First-principles data

Task: estimate the r2SCAN result for tetragonal Ti2MnPt intermetallic (P4/mmm).
Answer: unscreened plasma energy of free electrons 5.34 eV, least unscreened plasma energy over polarisations 4.97 eV, lowest plasmon 13.57 eV, plasmonic quality −ε1/ε2 at 633 nm 0.27, sunlight absorbed by an opaque piece 37 % and daylight through a 10 nm film 34 %

Q: What does r2SCAN give for tetragonal potassium sodium iridium oxide KNa2IrO4 (I-4)?
A: The hole mass (in the ab plane) is 21 m_e and the hole mass (along c) is 7.6 m_e.

Q: What does r²SCAN+rVV10 give for monoclinic zinc tin arsenide Zn2SnAs3 (Cc)?
A: The volume is 23.8 Å³/atom.

Task: estimate the r²SCAN+rVV10 result for NbTe2 (P63/mmc).
Answer: shear modulus 22 GPa and Young's modulus 54 GPa

Task: estimate the r2SCAN result for CaCo2SiC (Cmcm) (remark: metallic, and in good metals electrons carry most of the heat).
Answer: bulk over shear modulus 1.70, longitudinal sound speed 7.25 km/s, transverse sound speed 4.17 km/s, mean sound speed 4.63 km/s, Debye temperature 587 K and minimum lattice thermal conductivity 1.6 W/(m K)

Task: estimate the r2SCAN result for Cr2S3 (P-31c).
Answer: energy above hull 0.0 meV/atom, cohesive energy 4.21 eV/atom and density 3.85 g/cm³
Experimentally, it has a density of 3.87 g/cm³ (hexagonal). Experimentally, Cr2S3 (phase not stated) has a cohesive energy of 4.05 eV per atom (heats of formation).

Task: estimate the r2SCAN result for tetragonal Dy2Au2In intermetallic (P4/mbm).
Answer: electrons per atom (filled shells, In 5p) 2.4 and band centre from the Fermi level (filled shells, In 5p) -2.31 eV

Task: estimate the r2SCAN result for tetragonal ZrRu4Al3 intermetallic (P4/mmm).
Answer: absorption of a small sphere in water (400 to 700 nm) 13 μm²/μm³ and absorption of a small sphere in water (700 to 1350 nm) 9.1 μm²/μm³

Task: estimate the LDA result for tetragonal RhNiHg2 intermetallic (P4/mmm).
Answer: lowest optical phonon at the zone centre (negative if imaginary) 42.57 cm⁻¹

Q: What does r2SCAN give for ZrAuGa (F-43m)?
A: The electron density of states mass is 1.3 m_e, the effective density of conduction states at 300 K is 3.6e+19 per cm³, the distance to the next conduction band is 0.97 eV, the hole mass is 1.2 m_e, the hole density of states mass is 5.2 m_e and the effective density of valence states at 300 K is 3e+20 per cm³.

Task: estimate the PBE0 result for the H–H complex (H_i–H_i) in orthorhombic hafnium oxide HfO2 (Pca2_1).
Answer: transition level above valence band (+2/0) 4.22 eV and transition level above valence band (0/-2) 4.47 eV

Q: What does r2SCAN give for orthorhombic Ge4Se3S (Pmn2_1)?
A: The electron mass (along c) is 0.32 m_e, the electron mass (along a) is 0.45 m_e and the electron mass (along b) is 0.81 m_e.

Task: estimate the r²SCAN+rVV10 result for La2PtTe (R-3m).
Answer: volume 30.8 Å³/atom

Q: What does r2SCAN give for rhombohedral Mg2PSe (R3m) (absolute temperature 300 K)?
A: The lattice thermal conductivity (a) is 2.7 W/(m K), the lattice thermal conductivity (b) is 2.7 W/(m K) and the lattice thermal conductivity (c) is 2.0 W/(m K).

Task: estimate the r2SCAN result for Y17Al12 (I-43m).
Answer: nearest neighbours (Al–Al) 2.76 Å, nearest neighbours (Y–Al) 3.19 Å and nearest neighbours (Y–Y) 3.21 Å

Task: estimate the HSE06 result for SnCu3O4 (Pc).
Answer: computed band gap 0.00 eV

Task: estimate the r2SCAN result for tetragonal strontium magnesium copper silicide SrMgCuSi2 (I-4m2).
Answer: states at the Fermi level per eV per atom of its element (Sr 4d) 0.19, states at the Fermi level per eV per atom of its element (Cu 3d) 0.096 and states at the Fermi level per eV per atom of its element (Si 3p) 0.34

Q: What does r2SCAN give for ThPtGa (P-62m)?
A: The interband ε2 (0.5 eV) is 21, the interband ε2 (0.75 eV) is 32, the interband ε2 (1 eV) is 29, the interband ε2 (1.25 eV) is 33, the interband ε2 (1.5 eV) is 35 and the interband ε2 (2 eV) is 25.

Q: What does r²SCAN+rVV10 give for KTl2BS3 (P21/m)?
A: The density is 5.33 g/cm³, the energy above competing phases is 5 meV/atom and the cohesive energy is 3.78 eV/atom.

Q: What does PBEsol give for monoclinic Rb2TeN2 (C2/c)?
A: The lattice constant a is 10.41 Å, the lattice constant b is 6.002 Å and the lattice constant c is 10.41 Å.

Q: What does r²SCAN with HSE06 band edges give for a F-on-O substitution (F_O) in α-Al2O3 (R-3c) (at the chemical potential limit most favorable to the defect) (remark: further charges may be stable)?
A: The formation energy with Fermi level at valence band top (charge +1) is -3.90 eV and the formation energy with Fermi level at valence band top (charge -1) is 11.46 eV.

Task: estimate the PBEsol result for triclinic Na2InLaIBr5 (P1).
Answer: lowest optical phonon at the zone centre (negative if imaginary) 33.20 cm⁻¹, mean electronic relative permittivity 3.835 and long-wavelength refractive index (mean over directions) 1.958

Q: What does r²SCAN+rVV10 with HSE06 band edges give for N on Se's site in Rb2AgAs3Se6 (P21/c) (site 4e at 0.22 0.11 0.92, in the growth that favours it most) (remark: further charges may be stable)?
A: The formation energy with Fermi level at valence band top (charge +1) is 3.17 eV and the formation energy with Fermi level at valence band top (charge -1) is 3.37 eV.

Task: estimate the r2SCAN result for tetragonal yttrium platinum silicide Y2Pt5Si2 (P4/mmm).
Answer: shear modulus 58.1 GPa, Young's modulus 156 GPa, Poisson ratio 0.34, density 13 g/cm³, hydrostatic bulk modulus 166 GPa and universal anisotropy index 0.67

Q: What does r²SCAN+rVV10 give for a film of cubic SiGe(110) on cubic AlP(110)?
A: The work of separation is 2.57 J/m² and the shortest distance across is 2.29 Å.

Task: estimate the r2SCAN result for hexagonal titanium sulfide TiS (P-6m2).
Answer: mean Bader charge (Ti) 1.36 e and mean Bader charge (S) -1.36 e

Task: estimate the r²SCAN+rVV10 result for MgCrO4·5H2O (P-1).
Answer: elastic constant (C24) 0.7 GPa, elastic constant (C25) -6.5 GPa, elastic constant (C26) -4.7 GPa, elastic constant (C34) -6.8 GPa, elastic constant (C35) -3.7 GPa and elastic constant (C36) -1.7 GPa

Task: estimate the MACE-MPA-0 (machine-learned potential) result for trigonal Ga3AlN3As (P3m1) (remark: without LO-TO splitting).
Answer: highest zone-center phonon frequency 640 cm-1

Q: What does HSE06 give for L21 TiRu2Al?
A: The lowest optical phonon at the zone centre (negative if imaginary) is 192.4 cm⁻¹.

Q: What does G0W0@HSE06 give for monoclinic Ag2MnCO2F6 (C2/m) (start: HSE06)?
A: The band gap by G0W0 from HSE06 is 4.88 eV, the least direct gap within one spin by G0W0 from HSE06 is 4.88 eV, the splitting of the conduction edge between the spins by G0W0 from HSE06 is 0.56 eV and the splitting of the valence edge between the spins by G0W0 from HSE06 is 0.04 eV.

Task: estimate the r2SCAN result for Co7Ge4 (P-6m2).
Answer: density 8.66 g/cm³

Task: estimate the SevenNet-0 (machine-learned potential) result for Fe6ZnGe (P4/mmm) (-0.8% biaxial strain in the (001) plane) (remark: without LO-TO splitting).
Answer: highest zone-center phonon frequency 227 cm-1